DFT results

Se<sub>37</sub>As<sub>31</sub>Ge<sub>24</sub>Te<sub>8</sub> glass by r²SCAN+rVV10 (remark: a learned potential made the glass) => harmonic heat capacity (100 K) 0.213 J/(g K), harmonic heat capacity (150 K) 0.256 J/(g K), harmonic heat capacity (200 K) 0.277 J/(g K), harmonic heat capacity (250 K) 0.289 J/(g K), harmonic heat capacity (300 K) 0.295 J/(g K), harmonic heat capacity (400 K) 0.302 J/(g K)
Sn<sub>0.58</sub>Zn<sub>0.42</sub>O<sub>1.58</sub> glass by r²SCAN+rVV10 (remark: a learned potential made the glass) => harmonic heat capacity (100 K) 0.179 J/(g K), harmonic heat capacity (150 K) 0.262 J/(g K), harmonic heat capacity (200 K) 0.326 J/(g K), harmonic heat capacity (250 K) 0.373 J/(g K), harmonic heat capacity (300 K) 0.408 J/(g K), harmonic heat capacity (400 K) 0.452 J/(g K)
amorphous La58Hf42 oxynitride with 30% N by r²SCAN+rVV10 (remark: a learned potential made the glass) => harmonic heat capacity (100 K) 0.142 J/(g K), harmonic heat capacity (150 K) 0.197 J/(g K), harmonic heat capacity (200 K) 0.237 J/(g K), harmonic heat capacity (250 K) 0.265 J/(g K), harmonic heat capacity (300 K) 0.284 J/(g K), harmonic heat capacity (400 K) 0.307 J/(g K)
SrO/Lu<sub>2</sub>O<sub>3</sub>-doped HfO<sub>2</sub> glass (6.3 mol% SrO and 4.7 mol% Lu<sub>2</sub>O<sub>3</sub>) by r²SCAN+rVV10 (remark: a learned potential made the glass) => harmonic heat capacity (100 K) 0.120 J/(g K), harmonic heat capacity (150 K) 0.175 J/(g K), harmonic heat capacity (200 K) 0.218 J/(g K), harmonic heat capacity (250 K) 0.250 J/(g K), harmonic heat capacity (300 K) 0.273 J/(g K), harmonic heat capacity (400 K) 0.303 J/(g K)
glassy Fe<sub>78</sub>B<sub>13</sub>Mo<sub>9</sub> by DFT (r2SCAN) (remark: a learned potential made the glass) => harmonic heat capacity (100 K) 0.225 J/(g K), harmonic heat capacity (150 K) 0.313 J/(g K), harmonic heat capacity (200 K) 0.362 J/(g K), harmonic heat capacity (250 K) 0.391 J/(g K), harmonic heat capacity (300 K) 0.409 J/(g K), harmonic heat capacity (400 K) 0.430 J/(g K)
Si<sub>0.58</sub>Al<sub>0.15</sub>B<sub>0.14</sub>Sr<sub>0.13</sub>O<sub>0.94</sub>N<sub>0.53</sub> glass by r²SCAN+rVV10 (remark: a learned potential made the glass) => harmonic heat capacity (100 K) 0.224 J/(g K), harmonic heat capacity (150 K) 0.358 J/(g K), harmonic heat capacity (200 K) 0.475 J/(g K), harmonic heat capacity (250 K) 0.574 J/(g K), harmonic heat capacity (300 K) 0.657 J/(g K), harmonic heat capacity (400 K) 0.783 J/(g K)
Si<sub>0.27</sub>C<sub>0.57</sub>H<sub>0.16</sub> glass (2.452 g/cc) by r²SCAN+rVV10 (remark: a learned potential made the glass) => harmonic heat capacity (100 K) 0.180 J/(g K), harmonic heat capacity (150 K) 0.348 J/(g K), harmonic heat capacity (200 K) 0.512 J/(g K), harmonic heat capacity (250 K) 0.662 J/(g K), harmonic heat capacity (300 K) 0.795 J/(g K), harmonic heat capacity (400 K) 1.01 J/(g K)
amorphous Fe57Co21Ta12Mo10 by DFT (r2SCAN) (remark: a learned potential made the glass) => harmonic heat capacity (100 K) 0.191 J/(g K), harmonic heat capacity (150 K) 0.251 J/(g K), harmonic heat capacity (200 K) 0.280 J/(g K), harmonic heat capacity (250 K) 0.296 J/(g K), harmonic heat capacity (300 K) 0.306 J/(g K), harmonic heat capacity (400 K) 0.315 J/(g K)
B<sub>0.4</sub>N<sub>0.29</sub>H<sub>0.31</sub> glass (2.009 g/cc) by r²SCAN+rVV10 (remark: a learned potential made the glass) => harmonic heat capacity (100 K) 0.208 J/(g K), harmonic heat capacity (150 K) 0.398 J/(g K), harmonic heat capacity (200 K) 0.608 J/(g K), harmonic heat capacity (250 K) 0.822 J/(g K), harmonic heat capacity (300 K) 1.03 J/(g K), harmonic heat capacity (400 K) 1.39 J/(g K)
amorphous Ta61Bi39 oxide by r²SCAN+rVV10 (remark: a learned potential made the glass) => harmonic heat capacity (100 K) 0.128 J/(g K), harmonic heat capacity (150 K) 0.177 J/(g K), harmonic heat capacity (200 K) 0.216 J/(g K), harmonic heat capacity (250 K) 0.244 J/(g K), harmonic heat capacity (300 K) 0.265 J/(g K), harmonic heat capacity (400 K) 0.292 J/(g K)
Al<sub>0.39</sub>B<sub>0.38</sub>Si<sub>0.23</sub>O<sub>0.69</sub>N<sub>0.61</sub> glass by r²SCAN+rVV10 (remark: a learned potential made the glass) => harmonic heat capacity (100 K) 0.225 J/(g K), harmonic heat capacity (150 K) 0.391 J/(g K), harmonic heat capacity (200 K) 0.543 J/(g K), harmonic heat capacity (250 K) 0.675 J/(g K), harmonic heat capacity (300 K) 0.788 J/(g K), harmonic heat capacity (400 K) 0.958 J/(g K)
Te<sub>54</sub>S<sub>32</sub>As<sub>14</sub> glass by r²SCAN+rVV10 (remark: a learned potential made the glass) => harmonic heat capacity (500 K) 0.272 J/(g K), harmonic heat capacity (600 K) 0.274 J/(g K)
melt-quenched amorphous Hf0.56Al0.24Y0.2OxNy (N/(N+O) = 0.17) by r²SCAN+rVV10 (remark: a learned potential made the glass) => harmonic heat capacity (100 K) 0.132 J/(g K), harmonic heat capacity (150 K) 0.199 J/(g K), harmonic heat capacity (200 K) 0.253 J/(g K), harmonic heat capacity (250 K) 0.295 J/(g K), harmonic heat capacity (300 K) 0.325 J/(g K), harmonic heat capacity (400 K) 0.365 J/(g K)
Al<sub>0.65</sub>Si<sub>0.35</sub>O<sub>0.89</sub>N<sub>0.52</sub> glass by r²SCAN+rVV10 (remark: a learned potential made the glass) => harmonic heat capacity (500 K) 0.992 J/(g K), harmonic heat capacity (600 K) 1.05 J/(g K)
amorphous Si61Al39 oxide by r²SCAN+rVV10 (remark: a learned potential made the glass) => harmonic heat capacity (100 K) 0.261 J/(g K), harmonic heat capacity (150 K) 0.418 J/(g K), harmonic heat capacity (200 K) 0.552 J/(g K), harmonic heat capacity (250 K) 0.663 J/(g K), harmonic heat capacity (300 K) 0.756 J/(g K), harmonic heat capacity (400 K) 0.894 J/(g K)
N<sub>9</sub>Si<sub>91</sub> glass (2.351 g/cc) by r²SCAN+rVV10 (remark: a learned potential made the glass) => harmonic heat capacity (100 K) 0.289 J/(g K), harmonic heat capacity (150 K) 0.458 J/(g K), harmonic heat capacity (200 K) 0.583 J/(g K), harmonic heat capacity (250 K) 0.670 J/(g K), harmonic heat capacity (300 K) 0.730 J/(g K), harmonic heat capacity (400 K) 0.804 J/(g K)
Ge<sub>37</sub>Te<sub>29</sub>Se<sub>21</sub>Sn<sub>13</sub> glass by r²SCAN+rVV10 (remark: a learned potential made the glass) => harmonic heat capacity (100 K) 0.200 J/(g K), harmonic heat capacity (150 K) 0.229 J/(g K), harmonic heat capacity (200 K) 0.241 J/(g K), harmonic heat capacity (250 K) 0.248 J/(g K), harmonic heat capacity (300 K) 0.251 J/(g K), harmonic heat capacity (400 K) 0.255 J/(g K)
amorphous Ga29In29Si29Zn13 oxide by r²SCAN+rVV10 (remark: a learned potential made the glass) => harmonic heat capacity (500 K) 0.580 J/(g K), harmonic heat capacity (600 K) 0.605 J/(g K)
glassy Fe<sub>72</sub>B<sub>20</sub>Ta<sub>8</sub> by DFT (r2SCAN) (remark: a learned potential made the glass) => harmonic heat capacity (100 K) 0.200 J/(g K), harmonic heat capacity (150 K) 0.280 J/(g K), harmonic heat capacity (200 K) 0.328 J/(g K), harmonic heat capacity (250 K) 0.359 J/(g K), harmonic heat capacity (300 K) 0.379 J/(g K), harmonic heat capacity (400 K) 0.402 J/(g K)
Te<sub>40</sub>Ge<sub>32</sub>Se<sub>28</sub> glass by r²SCAN+rVV10 (remark: a learned potential made the glass) => harmonic heat capacity (500 K) 0.255 J/(g K), harmonic heat capacity (600 K) 0.256 J/(g K)
Si<sub>0.68</sub>Al<sub>0.32</sub>O<sub>0.75</sub>N<sub>0.72</sub> glass by r²SCAN+rVV10 (remark: a learned potential made the glass) => harmonic heat capacity (500 K) 0.976 J/(g K), harmonic heat capacity (600 K) 1.04 J/(g K)
In<sub>2</sub>O<sub>3</sub>-WO<sub>3</sub>-GeO<sub>2</sub>-SiO<sub>2</sub> glass (molar ratio 48.1:26.7:16.3:8.9) by r²SCAN+rVV10 (remark: a learned potential made the glass) => harmonic heat capacity (100 K) 0.167 J/(g K), harmonic heat capacity (150 K) 0.238 J/(g K), harmonic heat capacity (200 K) 0.292 J/(g K), harmonic heat capacity (250 K) 0.333 J/(g K), harmonic heat capacity (300 K) 0.363 J/(g K), harmonic heat capacity (400 K) 0.404 J/(g K)
glassy Co<sub>79</sub>B<sub>21</sub> by DFT (r2SCAN) (remark: a learned potential made the glass) => harmonic heat capacity (500 K) 0.481 J/(g K), harmonic heat capacity (600 K) 0.490 J/(g K)
amorphous W51Hf39Ni10 by DFT (r2SCAN) (remark: a learned potential made the glass; some cells are partly ordered) => harmonic heat capacity (100 K) 0.110 J/(g K), harmonic heat capacity (150 K) 0.128 J/(g K), harmonic heat capacity (200 K) 0.136 J/(g K), harmonic heat capacity (250 K) 0.140 J/(g K), harmonic heat capacity (300 K) 0.142 J/(g K), harmonic heat capacity (400 K) 0.144 J/(g K)